{"compound": "C₁₄H₁₂N₂O₅S", "space_group": "P2₁", "method": "r2SCAN+rVV10", "electron mass (along b) [m_e]": 1.6}
{"compound": "Ag₃K₄O₆", "space_group": "C2/m", "method": "HSE", "calculated band gap [eV]": 1.04}
{"compound": "Ag₃F₈P", "space_group": "C222", "system": "electron carriers", "method": "HSE06+SOC", "highest power factor over relaxation time (300 K) [×10¹⁰ W/(m K² s)]": 3.7, "highest power factor over relaxation time (600 K) [×10¹⁰ W/(m K² s)]": 10, "highest power factor over relaxation time (900 K) [×10¹⁰ W/(m K² s)]": 17}
{"compound": "BaCa₂S₃", "space_group": "Immm", "method": "HSEsol", "bulk modulus [GPa]": 56}
{"compound": "Ba₂CaCr₂CuF₁₄", "space_group": "C2/c", "method": "r2SCAN+U", "bulk over shear modulus": 2.02, "longitudinal sound speed [km/s]": 4.70, "transverse sound speed [km/s]": 2.56, "mean sound speed [km/s]": 2.86, "Debye temperature [K]": 357, "minimum lattice thermal conductivity [W/(m K)]": 0.96}
{"compound": "BaCaClP", "space_group": "R3m", "method": "r2SCAN+rVV10 shifted to the HSE06 gap", "calculated onset above band gap [eV]": 0.17, "onset of direct absorption at 10 per μm [eV]": 2.51, "direct absorption at 589 nm [per μm]": 0.00, "efficiency of an ideal solar cell 0.5 μm thick by direct absorption [%]": 17.2}
{"compound": "CsAmW2O8", "space_group": "C2/c", "method": "r²SCAN", "formation energy [eV per atom]": -2.62}
{"compound": "Heusler Ru2TiSn", "space_group": "Fm-3m", "system": "(100) surface, ending in half a plane of Ru over TiSn, from the bulk band edges", "method": "r²SCAN", "surface electron affinity [eV]": 2.98}
{"compound": "CaGePRu₂", "space_group": "I4mm", "system": "99Ru Mössbauer resonance", "method": "r²SCAN", "isomer shift against Ru metal (Ru) [mm/s]": -0.45, "quadrupole coupling (Ru) [mm/s]": 0.38, "field gradient Vzz (Ru) [×10²¹ V/m²]": 4.86, "field gradient's asymmetry (Ru)": 0.24}
{"compound": "BiCa₂", "space_group": "P4/nmm", "method": "r2SCAN+rVV10", "plasma frequency [eV]": 1.32, "rms Fermi velocity [×10⁵ m/s]": 4.43, "resistivity times mean free path [×10⁻¹⁶ Ω m²]": 131, "lowest plasma frequency [eV]": 1.16, "highest plasma frequency [eV]": 1.58, "resistivity times mean free path along best axis [×10⁻¹⁶ Ω m²]": 104}
{"compound": "IrLi₆NaO₆", "space_group": "C2/m", "method": "r2SCAN shifted to the HSE06 gap", "refractive index at long wavelengths": 2.14, "electronic permittivity": 4.59, "birefringence at long wavelengths": 0.202, "birefringence at 589 nm": 2.620, "onset of direct absorption at 1 per μm [eV]": 1.74, "calculated onset above band gap [eV]": 0.01}
{"compound": "Cl₆InMgNa", "space_group": "P3̄1c", "method": "HSE", "calculated band gap [eV]": 5.20}
{"compound": "Hf4Mo", "space_group": "R-3m", "system": "on the lattice of Ta4Mo", "method": "GGA-PBEsol", "bulk modulus [GPa]": 206}
{"compound": "Ba3EuRu2O9", "space_group": "P63/mmc", "system": "at 300 K", "method": "r²SCAN", "lattice thermal conductivity (a) [W/(m K)]": 1.2, "lattice thermal conductivity (b) [W/(m K)]": 1.2, "lattice thermal conductivity (c) [W/(m K)]": 1.1}
{"compound": "ordered Hg₀.₈Cd₀.₂Se", "space_group": "P3m1", "method": "HSE", "calculated least direct gap [eV]": 0.09, "calculated band gap with spin-orbit coupling [eV]": 0.00}
{"compound": "zircon-type hafnium(IV) silicate(100)", "method": "r²SCAN", "remark": "on (100), with the saddle 0.77 eV below the gas", "barrier to splitting gaseous H2O in the try's functional [eV]": 0.00}
{"compound": "hexagonal LaGa₂(0001)/cubic CoSi₂(111) junction", "method": "r2SCAN+rVV10", "work of separation [J/m²]": 2.65, "shortest distance across [Å]": 2.84, "contact potential [eV]": -1.86}
{"compound": "BaGeO₆Te", "space_group": "P6̄c2", "system": "point defect V_O, in the growth that favours it most", "method": "r2SCAN with HSE06 band edges", "remark": "further charges may be stable", "formation energy with Fermi level in mid gap [eV]": 1.51}
{"compound": "BW₃(001)", "space_group": "Cmcm", "system": "terminated by WB over W and, on the other side, terminated by W over W", "method": "r²SCAN", "mean surface energy [J/m²]": 3.63, "mean tensile surface stress averaged over directions [N/m]": 1.7}
{"compound": "C₂Li₂MgO₆", "space_group": "R3̄", "method": "r²SCAN", "hole mass (harmonic mean over directions) [m_e]": 3.995}
{"compound": "LaNiRhZn", "space_group": "R3m", "method": "r²SCAN", "electrons per atom (filled shells, La 5d)": 2.2, "band centre from the Fermi level (filled shells, La 5d) [eV]": -2.44, "electrons per atom (filled shells, La 4f)": 0.2, "band centre from the Fermi level (filled shells, La 4f) [eV]": -1.78, "electrons per atom (filled shells, Ni 3d)": 8.9, "band centre from the Fermi level (filled shells, Ni 3d) [eV]": -1.61}
{"compound": "AgCaMg₃", "space_group": "Cmmm", "method": "r²SCAN", "permittivity at 633 nm (ε1)": -18, "permittivity at 633 nm (ε2)": 11}
{"compound": "Co₃S₈", "space_group": "R3̄", "method": "r²SCAN", "states at the Fermi level [per eV per atom]": 0.18}
{"compound": "In₄LaRu", "space_group": "Cmcm", "method": "r²SCAN", "volume [Å³ per atom]": 23.9}